Formula	Symmetry	Case	Method	Result
BaAgTeF	P4/nmm	electrons	HSE06+SOC	thermoelectric power (TEP) at 900 K with doping of 1e+18 per cubic centimetre -509 uV/K; thermoelectric power (TEP) at 900 K with doping of 1e+19 per cubic centimetre -316 uV/K; thermoelectric power (TEP) at 900 K with doping of 1e+20 per cubic centimetre -160 uV/K; thermoelectric power (TEP) at 900 K with doping of 1e+21 per cubic centimetre -96 uV/K
N3SO2F	#9	-	PET-OMAD-S+D3(BJ) (machine-learned potential)	lowest optical phonon frequency at Γ (imaginary shown as negative) 27.27 cm⁻¹
RbYbCl3	P63/mmc	-	HSE06	calculated energy gap 2.60 eV
Cs2GeCl6	#225	-	r²SCAN+rVV10	band-gap shift per unit pressure -111 meV/GPa; calculated volume deformation potential of the band gap a_V 1.72 eV; calculated slope of the minimum direct gap vs. ln(V/V_0) 1.72 eV; B 15.4 GPa
potassium niobium sulfide (KNbS2)	#194	-	r2SCAN	formation energy per atom -1.39 eV atom⁻¹
BeZnPN3	#33	-	r2SCAN	calculated direct band gap 4.94 eV
AgCrF6	P-1	-	r²SCAN+U	spin splitting between the valence band edges 0.40 eV; energy separation between the spin-up and spin-down conduction band minima 1.80 eV
melilite-type ZnCa2Si2O7	-	-	r2SCAN	ratio of bulk modulus to shear modulus 2.52; longitudinal speed of sound 6.69 km/s; v_t 3.41 km/s; Debye-averaged speed of sound 3.82 km/s; T_Debye 487 K; minimum lattice thermal conductivity 1.4 W/m·K